Simulation summary

We ran G0W0@r2SCAN, before the exciton on AlGaS3 [#9] and found that its calculated G0W0 band gap without excitonic effects is 3.99 eV.